- amorphous Ge0.4Se0.35Ga0.25: r²SCAN with HSE06's shift (remark: a learned potential made the glass; this method failed a lab check: Tauc gap, between like materials) calculated Tauc gap 0.945 eV
- amorphous zirconium silicon oxynitride (Si/(Zr+Si) = 0.24, N/(N+O) = 0.32): r²SCAN with HSE06's shift (remark: a learned potential made the glass) calculated Tauc gap 3.705 eV, refractive index at 633 nm 2.292